First-principles data

crystal  space group  theory  E_form [eV atom⁻¹]
calcium titanium oxide (Ca2TiO4)  P42/ncm  DFT-r2SCAN  -3.4